Calculated properties

formula & space group & system & method & result & measured \\
\hline
scheelite-type CaMoO4 & I41/a & - & HSE06+BSE & E$_{b}$^exc of the direct-exciton ground state 1.368 eV; energy of the first bright exciton 3.847 eV; real part of the complex refractive index at 589 nm with excitonic effects 2.106 & refractive index 1.974 (powellite, tetragonal, at 589 nm) \\
rock-salt CaO & Fm-3m & - & G0W0+BSE & E$_{b}$^exc of the direct-exciton ground state 0.491 eV; energy of the first bright exciton 6.518 eV; real part of the complex refractive index at 589 nm with excitonic effects 1.913 & refractive index 1.837 (cubic, 293 K) \\
MgC$_{2}$ & C2/m & - & HSE06+BSE & E$_{b}$^exc of the direct-exciton ground state 0.867 eV; energy of the first bright exciton 4.313 eV; real part of the complex refractive index at 589 nm with excitonic effects 2.214 & - \\
Ge$_{4}$H$_{11}$NO$_{2}$Te & Pmn2$_{1}$ & - & HSE06+BSE & E$_{b}$^exc of the direct-exciton ground state 1.295 eV; energy of the first bright exciton 2.804 eV & - \\
BaCO$_{3}$ & R3m & biaxial ε$_{∥}$ = -1%, (0001) plane & HSE06+BSE & E$_{b}$^exc of the direct-exciton ground state 2.065 eV; real part of the complex refractive index at 589 nm with excitonic effects 1.784 & unstrained BaCO3 (aragonite type, Pnma): refractive index 1.62 (average over the principal directions) \\